DFT results

## KF2 (C2, No. 5)
r²SCAN results
n(K 3p) per atom summed over filled states: 6.0
centre of gravity of the occupied K 3p states with respect to the top of the valence band: -9.21 eV
n(F 2p) per atom summed over filled states: 5.4
centre of gravity of the occupied F 2p states with respect to the top of the valence band: -1.02 eV

## Ga2Ni8P (Immm, No. 71)
r²SCAN results
average atomic basin volume of nickel from Bader analysis: 11.1 Å^3
average atomic basin volume of gallium from Bader analysis: 11.3 Å^3
average atomic basin volume of phosphorus from Bader analysis: 12.2 Å^3